First-principles data

Within DFT (r2SCAN), Ba3ScIrO6 [R-3c] is found to have a number of 2p electrons per oxygen atom in filled states of 5.1 and an occupied O 2p band centre relative to the VBM of -3.40 eV.

YBi15O24 [Pm] was studied in DFT (r2SCAN), where its number of 4d electrons per yttrium atom in filled states equals 1.2, its occupied Y 4d band centre relative to the VBM equals -2.62 eV, its number of 6s electrons per bismuth atom in filled states equals 1.7, its occupied Bi 6s band centre relative to the VBM equals -8.15 eV, its number of 6p electrons per bismuth atom in filled states equals 1.5 and its occupied Bi 6p band centre relative to the VBM equals -3.33 eV.

MnSiB [P21/m] was studied in DFT (r2SCAN), where its number of 3d electrons per manganese atom in filled states equals 6.0, its occupied Mn 3d band centre relative to EF equals -2.28 eV, its number of 3p electrons per silicon atom in filled states equals 2.7, its occupied Si 3p band centre relative to EF equals -5.32 eV, its number of 2p electrons per boron atom in filled states equals 2.6 and its occupied B 2p band centre relative to EF equals -4.76 eV.

Ba4RhS [C2/m] was studied in r2SCAN+rVV10, where its number of 5p electrons per barium atom in filled states equals 6.0, its occupied Ba 5p band centre relative to EF equals -14.22 eV, its number of 4d electrons per rhodium atom in filled states equals 9.1, its occupied Rh 4d band centre relative to EF equals -1.85 eV, its number of 3p electrons per sulfur atom in filled states equals 5.5 and its occupied S 3p band centre relative to EF equals -3.75 eV.

Within DFT (r2SCAN), SrZn12 [I4/mmm] is found to have a number of 3d electrons per zinc atom in filled states of 10 and an occupied Zn 3d band centre relative to EF of -7.69 eV.

Within r2SCAN+rVV10, LaAg3(CN)6·3H2O [P63/mcm] is found to have a number of 1s electrons per hydrogen atom in filled states of 0.4 and an occupied H 1s band centre relative to the VBM of -8.03 eV.

Within DFT (r2SCAN), Ti8PtCu3 [P4/mmm] is found to have a number of 3d electrons per titanium atom in filled states of 2.9, an occupied Ti 3d band centre relative to EF of -1.46 eV, a number of 5d electrons per platinum atom in filled states of 8.9, an occupied Pt 5d band centre relative to EF of -4.12 eV, a number of 3d electrons per copper atom in filled states of 9.7 and an occupied Cu 3d band centre relative to EF of -3.53 eV.

Within r2SCAN+rVV10, K7Fe4Te8 [Cc] is found to have a number of 5p electrons per tellurium atom in filled states of 5.0 and an occupied Te 5p band centre relative to the VBM of -1.93 eV.

Within DFT (r2SCAN), Sc2ZrPt3 [Cmmm] is found to have a number of 3d electrons per scandium atom in filled states of 1.8, an occupied Sc 3d band centre relative to EF of -3.04 eV, a number of 4d electrons per zirconium atom in filled states of 3.0, an occupied Zr 4d band centre relative to EF of -3.29 eV, a number of 5d electrons per platinum atom in filled states of 9.0 and an occupied Pt 5d band centre relative to EF of -3.92 eV.

Within DFT (r2SCAN), Cr2Mn4Zn3N3 [C2/c] is found to have a number of 3d electrons per chromium atom in filled states of 4.9, an occupied Cr 3d band centre relative to EF of -2.52 eV, a number of 3d electrons per manganese atom in filled states of 5.5, an occupied Mn 3d band centre relative to EF of -3.07 eV, a number of 3d electrons per zinc atom in filled states of 10 and an occupied Zn 3d band centre relative to EF of -7.41 eV.

MoFeP [P-62m] was studied in DFT (r2SCAN), where its number of 4d electrons per molybdenum atom in filled states equals 5.5, its occupied Mo 4d band centre relative to EF equals -3.05 eV, its number of 3d electrons per iron atom in filled states equals 6.9, its occupied Fe 3d band centre relative to EF equals -2.36 eV, its number of 3p electrons per phosphorus atom in filled states equals 3.5 and its occupied P 3p band centre relative to EF equals -5.65 eV.

Within r2SCAN+rVV10, C6H5IO [P21/c] is found to have a number of 2p electrons per carbon atom in filled states of 2.9, an occupied C 2p band centre relative to the VBM of -5.04 eV, a number of 1s electrons per hydrogen atom in filled states of 0.7, an occupied H 1s band centre relative to the VBM of -6.28 eV, a number of 2p electrons per oxygen atom in filled states of 4.8 and an occupied O 2p band centre relative to the VBM of -2.20 eV.

K2Sc2UTe6 [C2/m] was studied in r2SCAN+rVV10, where its number of 3p electrons per potassium atom in filled states equals 6.0, its occupied K 3p band centre relative to the VBM equals -14.24 eV, its number of 3d electrons per scandium atom in filled states equals 1.6, its number of 6d electrons per uranium atom in filled states equals 2.5, its number of 5f electrons per uranium atom in filled states equals 2.9 and its occupied U 5f band centre relative to the VBM equals -0.70 eV.

Within DFT (r2SCAN), K5Mo4O14F [C2/c] is found to have a number of 3p electrons per potassium atom in filled states of 6.0, an occupied K 3p band centre relative to the VBM of -10.68 eV, a number of 4d electrons per molybdenum atom in filled states of 3.4, an occupied Mo 4d band centre relative to the VBM of -3.31 eV, a number of 2p electrons per oxygen atom in filled states of 4.8 and an occupied O 2p band centre relative to the VBM of -1.60 eV.

Within r2SCAN+rVV10, CsInP2Se7 [C2] is found to have a number of 4p electrons per selenium atom in filled states of 4.4 and an occupied Se 4p band centre relative to the VBM of -2.17 eV.

Within DFT (r2SCAN), manganese disilicide [P4/mmm] is found to have a number of 3d electrons per manganese atom in filled states of 6.2, an occupied Mn 3d band centre relative to EF of -2.35 eV, a number of 3p electrons per silicon atom in filled states of 2.8 and an occupied Si 3p band centre relative to EF of -4.87 eV.